Simulation summary

Crystal	Space group	Functional	Formation energy [eV/atom]
IrV	#63	r2SCAN	-0.59
MoTaO4	P2/m	rev-vdW-DF2	-2.16
CaZrSi6O15·2H2O	#12	r2SCAN	-2.73
Hf6TiN8	P63mc	r2SCAN	-1.75
UCaNa2Te4	#10	r²SCAN+rVV10	-1.31
NbSeI	#216	r2SCAN	-0.96
W2Mo9MnC6	Cm	r2SCAN	-0.10
PuAuTlTe3	#63	r²SCAN+rVV10	-0.71
Bi2TbLi3	#164	r2SCAN	-0.81
Cr5KSe8	#12	r2SCAN	-0.95
Ca2BaI6	#162	r2SCAN	-1.91
In2Cu2Mg3	#166	r2SCAN	-0.08